DFT results

compound & space group & system & theory & result \\
\hline
KZnAs(11$\bar{2}$4) & P6$_{3}$/mmc & KZnAs-terminated, with KZnAs beneath, from the bulk band edges & hybrid DFT (HSE06) & surface ionization potential (IP) 3.76 eV \\
TiTaMoRu & P4mm & - & SevenNet-l3i5 (machine-learned potential) & cell volume per atom 15.8 Å³ per atom \\